Ge1 O6 Sr1 W1 (space group P312, No. 149), at 600 K; r2SCAN meta-GGA; lattice thermal conductivity along the a axis: 2.5 W/m·K; lattice thermal conductivity along [010]: 2.5 W/m·K; lattice thermal conductivity along the c axis: 1.6 W/m·K
Bi1 Li1 Rb2 (space group Cmcm, No. 63), +2% biaxial strain in the (001) plane; DFT (PBEsol); softest optical mode frequency at q = 0 (negative if unstable): 40.63 cm⁻¹
Cd3 Mg2 O5 (space group Imm2, No. 44); r2SCAN meta-GGA (remark: doubtful); direction-averaged optical dielectric constant: 4.345; static refractive index n(0) averaged over directions: 2.084
As2 Ni4 Yb1 (space group P4<sub>2</sub>/mnm, No. 136); r2SCAN meta-GGA; Ni–As nearest-neighbor distance: 2.37 Å; Yb–As nearest-neighbor distance: 2.86 Å
Lu1 Mn1 Si1 (space group Pnma, No. 62); r2SCAN + SOC; Lu orbital magnetic moment (spin quantization axis along a): 0.000 Bohr magnetons
IrCoRhAl4 (space group Amm2); optB88-vdW; electronic DOS in a window of about ±0.4 eV centered on the Fermi energy: 0.420 states/eV per atom
HfZr2Pd4As4 (space group P1); HSE06 hybrid DFT; electronic DOS in a window of about ±0.4 eV centered on the Fermi energy: 0.123 states/eV per atom
55.6In<sub>2</sub>O<sub>3</sub>·29.6Ga<sub>2</sub>O<sub>3</sub>·14.8ZnO glass; r2SCAN+rVV10 (remark: a learned potential made the glass); density: 6.274 g/cc; Young's modulus E: 103.746 GPa; average number of nearest neighbors per cation: 5.140; mean bond distance: 2.069 Å; formation energy per atom: -1.834 eV per atom
La1 Ni1 Pd1 Sb2 (space group P4/nmm, No. 129); r2SCAN meta-GGA; optical absorption per unit volume of a small spherical particle in water between 400 and 700 nm: 18 μm²/μm³; optical absorption per unit volume of a small spherical particle in water between 700 and 1350 nm: 7.3 μm²/μm³
Ba3 Cu2 Pd7 (space group R-3m, No. 166); r2SCAN meta-GGA; imaginary part of the interband dielectric function at 0.5 eV: 18; imaginary part of the interband dielectric function at 0.75 eV: 12; imaginary part of the interband dielectric function at 1 eV: 18; imaginary part of the interband dielectric function at 1.25 eV: 22; imaginary part of the interband dielectric function at 1.5 eV: 32; imaginary part of the interband dielectric function at 2 eV: 22
TaNbCr4 (space group F-43m); r2SCAN meta-GGA; imaginary part of the interband dielectric function at 0.5 eV: 54; imaginary part of the interband dielectric function at 0.75 eV: 31; imaginary part of the interband dielectric function at 1 eV: 25; imaginary part of the interband dielectric function at 1.25 eV: 32; imaginary part of the interband dielectric function at 1.5 eV: 36; imaginary part of the interband dielectric function at 2 eV: 48
N16 O9 W1 Zr15 (space group R3, No. 146), (0001) slab; r2SCAN meta-GGA (remark: may be polar); surface energy per unit area: 1.77 J/m2
Cu4 Ga3 Zn2 (space group C2/m, No. 12); r2SCAN meta-GGA; imaginary part of the interband dielectric function at 0.5 eV: 99; imaginary part of the interband dielectric function at 0.75 eV: 55; imaginary part of the interband dielectric function at 1 eV: 31; imaginary part of the interband dielectric function at 1.25 eV: 23; imaginary part of the interband dielectric function at 1.5 eV: 19; imaginary part of the interband dielectric function at 2 eV: 18
Au4 Ba3 Si4 (space group C2/m, No. 12); r2SCAN meta-GGA; ε<sub>1</sub> at 633 nm: -3.7; imaginary permittivity ε″ at 633 nm: 12
LiCo2SbSe4 (space group I-42m); MACE-MPA-0 (machine-learned potential); softest optical mode frequency at q = 0 (negative if unstable): 46.95 cm⁻¹
N4 Sc3 Ta1 (space group Cmmm, No. 65); r2SCAN meta-GGA (remark: metallic, and in good metals electrons carry most of the heat); Wiedemann–Franz estimate of the electron thermal conductivity in PBEsol at 300 K: 47 W/m·K; B/G ratio: 1.32; longitudinal elastic wave velocity (v<sub>l</sub>): 8.43 km s⁻¹; transverse sound velocity: 5.18 km s⁻¹; mean sound speed: 5.71 km s⁻¹; Θ<sub>D</sub>: 765 K; κ<sub>L</sub>,min: 2.1 W/m·K
Eu1 In4 (space group C2/m, No. 12); r2SCAN meta-GGA; formation enthalpy: -0.41 eV per atom
Cu3 Pt1 (space group C2/m, No. 12); r2SCAN meta-GGA; softest optical mode frequency at q = 0 (negative if unstable): 99.07 cm⁻¹
pyrite-type magnesium peroxide; r2SCAN meta-GGA (remark: The zero-point shift is larger than 1.5 eV, far beyond any that we have tested, so it's doubtful); phonon-induced slope of E<sub>g</sub>(T) at 300 K without thermal expansion: -1.17 meV/K; electron-phonon zero-point renormalization of the band gap (fixed lattice): -1925 meV; electron-phonon renormalization of the band gap at 300 K (fixed lattice): -2053 meV
As1 Cl1 Te1 (space group P6<sub>3</sub>mc, No. 186); HSE06+D3(BJ); theoretical band gap E<sub>g</sub>: 1.59 eV
Ba2 Ca1 Mo1 O6 (space group C2/m, No. 12), S incorporated on the O sublattice (S<sub>O</sub>) (4-fold site), 1 in 18; r2SCAN+D3(BJ)-ATM; ΔE<sub>sub</sub>: 3.07 eV
Ge1 Ni8 (space group I4/mmm, No. 139), neutral Ni vacancy (V<sub>Ni</sub>) (next to 2 Ge and 10 Ni), 27-atom cell; PBEsol+DMFT; largest lasting magnetic moment of any d shell in the paramagnetic regime: 0.312 Bohr magnetons; max. d-shell μ<sub>inst</sub>: 1.035 Bohr magnetons
Co1 Ru3 (space group P-6m2, No. 187); r2SCAN meta-GGA; magnetic moment per atom: 0.41 μ_B/atom
Bi1 Er3 Na4 S8 (space group R-3m, No. 166); r2SCAN meta-GGA; electron density-of-states effective mass: 1.1 m_0; conduction band effective density of states N<sub>c</sub> at 300 K: 3.1e+19 cm⁻³; gap to the next-higher conduction band: 0.00 eV; effective mass of holes: 1.3 m_0; hole DOS effective mass: 5.9 m_0; valence band effective density of states N<sub>v</sub> at 300 K: 3.6e+20 cm⁻³